DFT results

According to r²SCAN+rVV10, Pm-3m MgPd(100) on R-3c Al2O3(01-12) (remark: this method failed a lab check: work of separation) has a work of separation of 1.23 J/m².
At the r²SCAN+rVV10 level, Pna21 ZnCl2(100) covered by Pm-3n Nb3Ge(111) (remark: this method failed a lab check: work of separation) shows a work of separation of 1.90 J/m².
According to r²SCAN+rVV10, I-42m Cu2WS4(001) on I-42d CuBSe2(101) has a work of separation of 0.42 J/m², a shortest distance across of 2.29 Å and an interface dipole of -0.23 eV.
According to r²SCAN+rVV10, P63mc GaN(11-20) covered by R-3m RbLaO2(10-14) has a work of separation of 1.63 J/m², a shortest distance across of 1.93 Å and an interface dipole of -3.33 eV.